DFT results

| Formula | Symmetry | Case | Functional | Theoretical surface band gap [eV] |
|---|---|---|---|---|
| Na6CoS4 | P63mc | (10-10) surface, ending in Na over 2 Na | DFT-r2SCAN | 1.71 |
| InGaBr4(010) surface | P2/c, monoclinic | top layer In, then 2 Br and 4 Br | r2SCAN+rVV10 | 2.95 |